We ran SevenNet-0 (machine-learned potential) on orthorhombic HfTaSnO6 [Imm2] and found that its cell volume is 205.8 Å³ and its number of atoms in the cell is 18.

When hcp Fe [P63/mmc] is calculated with PBE, the volume of the conventional unit cell is 20.33 Å³ and the number of atoms in the cell is 2.

When V3Pt2 [Fmmm] is calculated with r2SCAN, the unit cell volume (Z = 4) is 280.3 Å³ and the volume per atom is 14.02 Å³.

When hexagonal W2MoReS8 [P-6m2] is calculated with PBE+D3(BJ), the volume of the unit cell (12 atoms) is 207.5 Å³ and the volume per atom is 17.30 Å³.